DFT results

- Bi3 Sr5 in P63/mcm, hexagonal: r²SCAN+rVV10 per-axis rms displacement of Sr atoms from equilibrium at 0 K 0.049 Å, per-axis rms displacement of Bi atoms from equilibrium at 0 K 0.037 Å
- Ba1 Cu1 Gd1 Te3 in Cmcm, orthorhombic: r²SCAN+rVV10 per-axis rms displacement of Ba atoms from equilibrium at 0 K 0.043 Å, per-axis rms displacement of Gd atoms from equilibrium at 0 K 0.037 Å, per-axis rms displacement of Cu atoms from equilibrium at 0 K 0.056 Å, per-axis rms displacement of Te atoms from equilibrium at 0 K 0.040 Å
- Ba1 O1 Se1 Zn1 in Cmcm, orthorhombic: r2SCAN per-axis rms displacement of Ba atoms from equilibrium at 0 K 0.039 Å, per-axis rms displacement of Zn atoms from equilibrium at 0 K 0.043 Å, per-axis rms displacement of O atoms from equilibrium at 0 K 0.070 Å, per-axis rms displacement of Se atoms from equilibrium at 0 K 0.043 Å
- α-BBO (barium borate): r2SCAN per-axis rms displacement of Ba atoms from equilibrium at 0 K 0.040 Å, per-axis rms displacement of B atoms from equilibrium at 0 K 0.059 Å, per-axis rms displacement of O atoms from equilibrium at 0 K 0.066 Å
- C4H4CuN4O6 in Pmna: r²SCAN+rVV10 per-axis rms displacement of Cu atoms from equilibrium at 0 K 0.047 Å, per-axis rms displacement of C atoms from equilibrium at 0 K 0.066 Å, per-axis rms displacement of O atoms from equilibrium at 0 K 0.080 Å, per-axis rms displacement of N atoms from equilibrium at 0 K 0.062 Å, per-axis rms displacement of H atoms from equilibrium at 0 K 0.138 Å
- Cu2 In1 Mn1 S4 in I-42m, tetragonal: r2SCAN per-axis rms displacement of Cu atoms from equilibrium at 0 K 0.052 Å, per-axis rms displacement of Mn atoms from equilibrium at 0 K 0.049 Å, per-axis rms displacement of In atoms from equilibrium at 0 K 0.042 Å, per-axis rms displacement of S atoms from equilibrium at 0 K 0.052 Å
- Br3 Cl1 I4 Rb8 in R-3m, rhombohedral: r²SCAN+rVV10 per-axis rms displacement of Rb atoms from equilibrium at 0 K 0.058 Å, per-axis rms displacement of I atoms from equilibrium at 0 K 0.053 Å, per-axis rms displacement of Br atoms from equilibrium at 0 K 0.059 Å, per-axis rms displacement of Cl atoms from equilibrium at 0 K 0.073 Å